First-principles data

* CaZrIr₂Al (space group I4̄m2, no. 119): GGA-PBEsol cell volume V 198.3 Å³, number of formula units Z 2